DFT results

Sc3Hf intermetallic [Imm2]
functional: r2SCAN
stiffness matrix element C11: 129 GPa
stiffness matrix element C12: 37.3 GPa
stiffness matrix element C13: 46.7 GPa
stiffness matrix element C22: 111 GPa
stiffness matrix element C23: 39.8 GPa
stiffness matrix element C33: 126 GPa

TaV5Mo6 intermetallic [Immm]
functional: r2SCAN
stiffness matrix element C44: 48.9 GPa
stiffness matrix element C55: 115 GPa
stiffness matrix element C66: 41.9 GPa

AgLaGe2S6 [C2/c]
functional: r2SCAN
remark: elastically unstable
stiffness matrix element C46: -7.9 GPa

Ba4LaRu3O12 (barium lanthanum ruthenium oxide) [C2/m]
functional: r2SCAN
stiffness matrix element C44: 32.8 GPa
stiffness matrix element C55: 29.6 GPa
stiffness matrix element C66: 30.9 GPa
stiffness matrix element C15: 15.9 GPa
stiffness matrix element C25: -1.0 GPa
stiffness matrix element C35: -6.5 GPa

MgBiO2F [P4mm]
functional: r2SCAN
stiffness matrix element C11: 170 GPa
stiffness matrix element C12: 87.9 GPa
stiffness matrix element C13: 39.3 GPa
stiffness matrix element C33: 50.4 GPa
stiffness matrix element C44: 22.3 GPa
stiffness matrix element C66: 97.6 GPa

CsRu2As2 (cesium ruthenium arsenide) [I4/mmm]
functional: r2SCAN
stiffness matrix element C11: 70.0 GPa
stiffness matrix element C12: 29.7 GPa
stiffness matrix element C13: 34.9 GPa
stiffness matrix element C33: 53.1 GPa
stiffness matrix element C44: 23.7 GPa
stiffness matrix element C66: 52.7 GPa

Zn2CrWO6 (zinc chromium tungsten oxide) [P21/c]
functional: r²SCAN+U
stiffness matrix element C11: 359 GPa
stiffness matrix element C12: 171 GPa
stiffness matrix element C13: 130 GPa
stiffness matrix element C22: 377 GPa
stiffness matrix element C23: 134 GPa
stiffness matrix element C33: 353 GPa

BaSeS3 [P21/m]
functional: r²SCAN+rVV10
stiffness matrix element C46: -5.3 GPa

HfGe2O6 [C2/c]
functional: r2SCAN
stiffness matrix element C46: -6.2 GPa

LiSr2TcN4 (lithium strontium technetium nitride) [P21/m]
functional: r2SCAN
stiffness matrix element C44: 48.0 GPa
stiffness matrix element C55: 44.9 GPa
stiffness matrix element C66: 29.0 GPa
stiffness matrix element C15: 5.1 GPa
stiffness matrix element C25: 2.5 GPa
stiffness matrix element C35: -3.5 GPa

C10H7BF2N2O2 [P-1]
functional: r²SCAN+rVV10
stiffness matrix element C24: -2.3 GPa
stiffness matrix element C25: 1.1 GPa
stiffness matrix element C26: 2.7 GPa
stiffness matrix element C34: -4.9 GPa
stiffness matrix element C35: 6.1 GPa
stiffness matrix element C36: -0.1 GPa

VRhAs (vanadium rhodium arsenide) [Pnma]
functional: r2SCAN
stiffness matrix element C44: 81.8 GPa
stiffness matrix element C55: 94.1 GPa
stiffness matrix element C66: 99.5 GPa

Sr4S3 (strontium sulfide) [R-3m]
functional: r²SCAN+rVV10
stiffness matrix element C11: 73.0 GPa
stiffness matrix element C12: 23.2 GPa
stiffness matrix element C13: 22.2 GPa
stiffness matrix element C33: 75.0 GPa
stiffness matrix element C44: 16.0 GPa
stiffness matrix element C14: 0.2 GPa

Mg3MnCo2 intermetallic [Fd-3m]
functional: r2SCAN
stiffness matrix element C11: 124 GPa
stiffness matrix element C12: 25.2 GPa
stiffness matrix element C44: 42.7 GPa

ordered CuGa0.5Al0.5Se2 [I-4]
functional: r2SCAN
stiffness matrix element C11: 97.2 GPa
stiffness matrix element C12: 56.4 GPa
stiffness matrix element C13: 58.1 GPa
stiffness matrix element C33: 98.0 GPa
stiffness matrix element C44: 43.7 GPa
stiffness matrix element C66: 43.4 GPa

Sr2ZnGe2O7 [P-421m]
functional: r2SCAN
stiffness matrix element C11: 140 GPa
stiffness matrix element C12: 71.1 GPa
stiffness matrix element C13: 53.9 GPa
stiffness matrix element C33: 142 GPa
stiffness matrix element C44: 32.8 GPa
stiffness matrix element C66: 48.4 GPa

Na3Y(BO3)2 [P21/c]
functional: r2SCAN
stiffness matrix element C46: -8.8 GPa

BaIr2Ga2 intermetallic [Fddd]
functional: r2SCAN
stiffness matrix element C11: 95.7 GPa
stiffness matrix element C12: 71.3 GPa
stiffness matrix element C13: 69.7 GPa
stiffness matrix element C22: 176 GPa
stiffness matrix element C23: 95.9 GPa
stiffness matrix element C33: 150 GPa

RhY6Se3S2 [C2/m]
functional: r2SCAN
stiffness matrix element C11: 156 GPa
stiffness matrix element C12: 32.4 GPa
stiffness matrix element C13: 40.5 GPa
stiffness matrix element C22: 142 GPa
stiffness matrix element C23: 72.9 GPa
stiffness matrix element C33: 128 GPa

MgPdZn intermetallic [Imma]
functional: r2SCAN
stiffness matrix element C11: 172 GPa
stiffness matrix element C12: 47.2 GPa
stiffness matrix element C13: 83.2 GPa
stiffness matrix element C22: 208 GPa
stiffness matrix element C23: 79.6 GPa
stiffness matrix element C33: 162 GPa

Tm3Au3Sb4 (thulium gold antimonide) [I-43d]
functional: r2SCAN
stiffness matrix element C11: 148 GPa
stiffness matrix element C12: 62.0 GPa
stiffness matrix element C44: 43.6 GPa

GaSe [C2/m]
functional: r²SCAN+rVV10
stiffness matrix element C46: -10.8 GPa

Sb2Se3 (diantimony triselenide) [P21/m]
functional: r²SCAN+rVV10
stiffness matrix element C44: 31.5 GPa
stiffness matrix element C55: 8.7 GPa
stiffness matrix element C66: 12.1 GPa
stiffness matrix element C15: -1.7 GPa
stiffness matrix element C25: 0.8 GPa
stiffness matrix element C35: 7.0 GPa

TiVCr intermetallic [Imma]
functional: r2SCAN
stiffness matrix element C11: 258 GPa
stiffness matrix element C12: 134 GPa
stiffness matrix element C13: 169 GPa
stiffness matrix element C22: 232 GPa
stiffness matrix element C23: 155 GPa
stiffness matrix element C33: 239 GPa